Simulation summary

Compound & Space group & Functional & Result \\
\hline
TaNb2Au & P4mm & r²SCAN & unscreened plasma energy of free electrons 4.99 eV; least unscreened plasma energy over polarisations 4.81 eV; lowest plasmon 14.26 eV; plasmonic quality −ε1/ε2 at 633 nm 0.22; sunlight absorbed by an opaque piece 37 %; daylight through a 10 nm film 20 % \\
TaPd$_5$ & Cmmm & r²SCAN & unscreened plasma energy of free electrons 3.90 eV; least unscreened plasma energy over polarisations 3.00 eV; lowest plasmon 9.12 eV; sunlight absorbed by an opaque piece 40 %; daylight through a 10 nm film 13 %; width of hyperbolic range 0.00 eV \\
In$_7$Te & Fm-3m & r²SCAN & unscreened plasma energy of free electrons 5.66 eV; lowest plasmon 11.51 eV; plasmonic quality −ε1/ε2 at 633 nm 0.72; sunlight absorbed by an opaque piece 22 %; daylight through a 10 nm film 13 %; mean interband ε2 from 800 to 2500 nm 77 \\
Ni$_2$AuSe$_4$ & P-1 & r²SCAN & unscreened plasma energy of free electrons 2.72 eV; least unscreened plasma energy over polarisations 1.96 eV; lowest plasmon 18.42 eV; plasmonic quality −ε1/ε2 at 633 nm 0.10; sunlight absorbed by an opaque piece 53 %; daylight through a 10 nm film 42 % \\
Ca$_4$InSi & C2/c & r²SCAN & unscreened plasma energy of free electrons 2.29 eV; least unscreened plasma energy over polarisations 0.52 eV; lowest plasmon 10.93 eV; plasmonic quality −ε1/ε2 at 633 nm 0.52; sunlight absorbed by an opaque piece 44 %; daylight through a 10 nm film 41 % \\
ThCu2In & P63/mmc & r²SCAN & unscreened plasma energy of free electrons 3.44 eV; least unscreened plasma energy over polarisations 3.34 eV; lowest plasmon 13.34 eV; plasmonic quality −ε1/ε2 at 633 nm 0.40; sunlight absorbed by an opaque piece 42 %; daylight through a 10 nm film 27 % \\
Sc$_4$SnGeC$_2$ & P-6m2 & r²SCAN & unscreened plasma energy of free electrons 4.73 eV; least unscreened plasma energy over polarisations 0.66 eV; lowest plasmon 13.09 eV; interband onset 0.44 eV; plasmonic quality −ε1/ε2 at 633 nm 0.14; sunlight absorbed by an opaque piece 47 % \\
CoCu & R-3m & r²SCAN & unscreened plasma energy of free electrons 7.06 eV; least unscreened plasma energy over polarisations 6.48 eV; lowest plasmon 11.36 eV; plasmonic quality −ε1/ε2 at 633 nm 0.68; sunlight absorbed by an opaque piece 27 %; daylight through a 10 nm film 24 % \\